Simulation summary

formula, space group, theory, result
ScMg₂Pt, "Cmcm, #63", r2SCAN meta-GGA, states at the Fermi level per eV per atom of its element (Sc 3d) 0.93; states at the Fermi level per eV per atom of its element (Pt 5d) 0.13
Ti₂Ir₅Ge, "Pbam, #55", r2SCAN meta-GGA, states at the Fermi level per eV per atom of its element (Ti 3d) 0.21; states at the Fermi level per eV per atom of its element (Ir 5d) 0.44; states at the Fermi level per eV per atom of its element (Ge 4s) 0.011; states at the Fermi level per eV per atom of its element (Ge 4p) 0.092
Y₆ScPd₃, "Cmc2₁, #36", r2SCAN meta-GGA, states at the Fermi level per eV per atom of its element (Y 4d) 0.94; states at the Fermi level per eV per atom of its element (Sc 3d) 1.19; states at the Fermi level per eV per atom of its element (Pd 4d) 0.13
Pd₂AuSn₂, "P3m1, #156", r2SCAN meta-GGA, states at the Fermi level per eV per atom of its element (Pd 4d) 0.21; states at the Fermi level per eV per atom of its element (Au 5d) 0.083; states at the Fermi level per eV per atom of its element (Sn 5s) 0.13; states at the Fermi level per eV per atom of its element (Sn 5p) 0.36
TlGeVTe3, P21/m, r²SCAN+rVV10, states at the Fermi level per eV per atom of its element (Te 5p) 0.049
Fe₂P₅O₁₆, "P2/c, #13", r²SCAN+U, states at the Fermi level per eV per atom of its element (Fe 3d) 0.21; states at the Fermi level per eV per atom of its element (P 3p) 0.004; states at the Fermi level per eV per atom of its element (O 2p) 0.27
ZrAs₂, "P4/nmm, #129", r2SCAN meta-GGA, states at the Fermi level per eV per atom of its element (Zr 4d) 0.31; states at the Fermi level per eV per atom of its element (As 4s) 0.035; states at the Fermi level per eV per atom of its element (As 4p) 0.29
SrAu₃Sb, "Cmcm, #63", r²SCAN+rVV10, states at the Fermi level per eV per atom of its element (Sr 4d) 0.36; states at the Fermi level per eV per atom of its element (Au 5d) 0.11; states at the Fermi level per eV per atom of its element (Sb 5s) 0.037; states at the Fermi level per eV per atom of its element (Sb 5p) 0.62
Sr₂NiRuIn₄, "Amm2, #38", r2SCAN meta-GGA, states at the Fermi level per eV per atom of its element (Sr 4d) 0.37; states at the Fermi level per eV per atom of its element (Ni 3d) 0.42; states at the Fermi level per eV per atom of its element (Ru 4d) 1.28; states at the Fermi level per eV per atom of its element (In 5s) 0.047; states at the Fermi level per eV per atom of its element (In 5p) 0.45
Mg₃Rh₂Zn₄, "C2/m, #12", r2SCAN meta-GGA, states at the Fermi level per eV per atom of its element (Rh 4d) 0.45; states at the Fermi level per eV per atom of its element (Zn 3d) 0.005
Ni₈Pt₂Zn, "C2/m, #12", r2SCAN meta-GGA, states at the Fermi level per eV per atom of its element (Ni 3d) 1.00; states at the Fermi level per eV per atom of its element (Pt 5d) 0.54; states at the Fermi level per eV per atom of its element (Zn 3d) 0.014
VRh₅Ga₄, "Cmmm, #65", r2SCAN meta-GGA, states at the Fermi level per eV per atom of its element (V 3d) 1.37; states at the Fermi level per eV per atom of its element (Rh 4d) 0.40; states at the Fermi level per eV per atom of its element (Ga 4s) 0.045; states at the Fermi level per eV per atom of its element (Ga 4p) 0.11
SbAs3, Pmmn, r2SCAN meta-GGA, states at the Fermi level per eV per atom of its element (Sb 5s) 0.011; states at the Fermi level per eV per atom of its element (Sb 5p) 0.059; states at the Fermi level per eV per atom of its element (As 4s) 0.013; states at the Fermi level per eV per atom of its element (As 4p) 0.053
LaPt₉In₂, "R3̄m, #166", r2SCAN meta-GGA, states at the Fermi level per eV per atom of its element (La 5d) 0.18; states at the Fermi level per eV per atom of its element (La 4f) 0.060; states at the Fermi level per eV per atom of its element (Pt 5d) 0.48; states at the Fermi level per eV per atom of its element (In 5s) 0.14; states at the Fermi level per eV per atom of its element (In 5p) 0.15
K3Cu2Br2Cl5, I4/mmm, r²SCAN+U+rVV10, states at the Fermi level per eV per atom of its element (Cu 3d) 0.41; states at the Fermi level per eV per atom of its element (Br 4p) 0.10; states at the Fermi level per eV per atom of its element (Cl 3p) 0.19
PtGa5, I4/mcm, r2SCAN meta-GGA, states at the Fermi level per eV per atom of its element (Pt 5d) 0.061; states at the Fermi level per eV per atom of its element (Ga 4s) 0.037; states at the Fermi level per eV per atom of its element (Ga 4p) 0.10